A complex of Al at the Si position and an interstitial Na atom in α-quartz SiO$_{2}$ [#154] was studied in DFT-r2SCAN (remark: the host may rearrange around Al_Si–Na_i(-2); some electrons of Al_Si–Na_i(-2) may be the host's own; the host may rearrange around Na_i(-1)), where its binding energy (positive if they attract) (Al_Si(-1) + Na_i(-1) → Al_Si–Na_i(-2)) equals -0.27 eV. Within DFT-HSE06, Nb on Hf's site next to Sn on Hf's site in monoclinic HfO2 [P21/c] is found to have a binding energy (positive if they attract) (Nb_Hf(+1) + Sn_Hf(0) → Nb_Hf–Sn_Hf(+1)) of 0.11 eV, a binding energy (positive if they attract) (Nb_Hf(0) + Sn_Hf(0) → Nb_Hf–Sn_Hf(0)) of 0.08 eV, a binding energy (positive if they attract) (Nb_Hf(0) + Sn_Hf(-2) → Nb_Hf–Sn_Hf(-2)) of 0.18 eV and a binding energy (positive if they attract) (Nb_Hf(-1) + Sn_Hf(-2) → Nb_Hf–Sn_Hf(-3)) of -0.27 eV. Within DFT-r2SCAN, a complex of Sc at the Si position and a vacant C site in 4H-SiC [#186] is found to have a binding energy (positive if they attract) (Sc_Si(-1) + v_C(+2) → Sc_Si–v_C(+1)) of 2.53 eV, a binding energy (positive if they attract) (Sc_Si(-1) + v_C(+1) → Sc_Si–v_C(0)) of 2.61 eV, a binding energy (positive if they attract) (Sc_Si(-1) + v_C(0) → Sc_Si–v_C(-1)) of 2.37 eV and a binding energy (positive if they attract) (Sc_Si(-1) + v_C(-1) → Sc_Si–v_C(-2)) of 2.32 eV. A complex of S at the O position and the Ga self-interstitial in β-Ga$_{2}$O$_{3}$ [#12] was studied in DFT-HSE06 (remark: S_O–Ga_i(+7) may not be converged; S_O(+4) may not be converged; the host may rearrange around S_O(+4)), where its binding energy (positive if they attract) (S_O(+4) + Ga_i(+3) → S_O–Ga_i(+7)) equals -2.48 eV. A complex of Hf at the Al position and Zn at the Al position in alpha-Al$_{2}$O$_{3}$ was studied in DFT-HSE06 (remark: Hf_Al–Zn_Al(-2) is lower with its parts further apart), where its binding energy (positive if they attract) (Hf_Al(-1) + Zn_Al(-1) → Hf_Al–Zn_Al(-2)) equals -0.04 eV. A complex of N at the O position and an interstitial H atom in monoclinic ZrO$_{2}$ [#14] was studied in DFT-HSE06 (remark: N_O–H_i(+6) may not be converged), where its binding energy (positive if they attract) (N_O(+5) + H_i(+1) → N_O–H_i(+6)) equals -0.58 eV.